Simulation summary

formula; symmetry; functional; result
Ir4ZrGa3; Im-3m, cubic; PET-MAD-S 1.6 (machine-learned potential); "volume of the unit cell (Z = 2) 240.1 Å³; volume per atom 15.00 Å³"
beta-acetonitrile (C2H3N); -; HSE06+D3; "conventional cell volume 241.6 Å³; number of atoms in the cell 24; volume per atom 10.07 Å³"